Calculated properties

Within r2SCAN, trigonal La1 Ni2 P2 Zr1 (P-3m1, no. 164) is found to have a unit cell volume of 101.3 Å³ and a number of formula units Z of 1.
Within r2SCAN, cubic Mn1 Ti1 W2 (F-43m, no. 216) is found to have a unit cell volume of 239.2 Å³ and a number of atoms in the cell of 16.
Within SCAN, tetragonal SnF<sub>4</sub> (stannic fluoride) (I4/mmm, no. 139) is found to have a unit cell volume of 129.0 Å³ and a number of formula units Z of 2.
Within PBEsol, trigonal B1 Ga1 N1 P1 (P3m1, no. 156) is found to have a unit cell volume (4 atoms) of 46.82 Å³.
monoclinic C4 Hf1 Nb1 Ta6 (Cm, no. 8) was studied in r2SCAN, where its unit cell volume (24 atoms) equals 338.8 Å³.
Within r2SCAN, monoclinic Al1 In1 S3 (C2/m, no. 12) is found to have a unit cell volume (Z = 4) of 433.8 Å³ and a volume per atom of 21.69 Å³.
Within SevenNet-0+D3(BJ) (machine-learned potential), InSb (indium monoantimonide) is found to have a unit cell volume (8 atoms) of 280.6 Å³.
Within PBE, Ca2Fe6P5 (I4/mmm) is found to have a unit cell volume (Z = 2) of 360.6 Å³.
Within PBE, tetragonal Ca1 Cs1 Sb1 (P4/nmm, no. 129) is found to have a unit cell volume of 265.0 Å³, a number of formula units Z of 2 and a volume per atom of 44.17 Å³.
Within r2SCAN, hexagonal Ag1 Sn1 Ti6 (P-6m2, no. 187) is found to have a unit cell volume of 139.5 Å³, a number of atoms in the cell of 8 and a volume per atom of 17.44 Å³.
Within PBEsol, trigonal C3 Ta1 Zr2 (P-3m1, no. 164) is found to have a unit cell volume (6 atoms) of 72.35 Å³.
trigonal Al3 Cu2 (P-3m1, no. 164) was studied in OFR2, where its unit cell volume equals 72.13 Å³ and its number of atoms in the cell equals 5.
Within r2SCAN, orthorhombic Cr1 Nb14 Ti1 (Cmmm, no. 65) is found to have a unit cell volume of 567.4 Å³ and a number of formula units Z of 2.
Hg2ZnSeTe2 (I-4m2) was studied in Stillinger-Weber (force field), where its unit cell volume equals 359.8 Å³ and its number of atoms in the cell equals 12.
trigonal Ag1 Li1 (P3m1, no. 156) was studied in PET-OMat-S (machine-learned potential), where its unit cell volume equals 69.79 Å³ and its number of formula units Z equals 2.
monoclinic Mo4 S10 Ta1 (Cm, no. 8) was studied in rVV10, where its unit cell volume (Z = 2) equals 559.7 Å³.
Within MACE-MPA-0 (machine-learned potential), K4SbVO6 (P3) is found to have a unit cell volume (12 atoms) of 210.4 Å³.
rhombohedral HfS<sub>2</sub> (hafnium(IV) sulfide) (R-3m, no. 166) was studied in optB88-vdW, where its unit cell volume (hexagonal axes) equals 200.6 Å³, its number of formula units Z equals 3 and its volume per atom equals 22.29 Å³.
hexagonal N3 Ru1 Ta2 (P-62m, no. 189) was studied in PBE, where its unit cell volume (Z = 1) equals 67.23 Å³.
Within r2SCAN, tetragonal Pb<sub>2</sub>ZrTiO<sub>6</sub> (lead zirconate titanate 50/50) (P4mm, no. 99) is found to have a unit cell volume (10 atoms) of 137.9 Å³ and a volume per atom of 13.79 Å³.
Within r2SCAN+rVV10, C12H9Cl4NO (P-1) is found to have a unit cell volume (54 atoms) of 635.0 Å³.
orthorhombic La1 Ni4 Pd1 (Cmmm, no. 65) was studied in r2SCAN, where its unit cell volume equals 178.7 Å³, its number of atoms in the cell equals 12 and its volume per atom equals 14.89 Å³.
Within PBEsol, trigonal C2 Nb2 Ta1 W1 (P3m1, no. 156) is found to have a unit cell volume (Z = 1) of 80.16 Å³ and a volume per atom of 13.36 Å³.
monoclinic Mo2 Si4 Ti1 Zr1 (Pm, no. 6) was studied in PBEsol, where its unit cell volume equals 119.0 Å³ and its number of formula units Z equals 1.